Calculated properties

With GGA-PBEsol, we obtain for Fe7Mn (#229) a plasma frequency of the majority-spin carriers of 3.7 eV, an EPC constant λ (majority spin) of 0.52, a λ_tr (majority spin) of 0.58, a plasma frequency of the minority-spin carriers of 4.1 eV, a minority-spin density of states at the Fermi level of 0.28 per eV per atom and a spin-resolved e-ph coupling parameter λ (minority spin) of 0.30.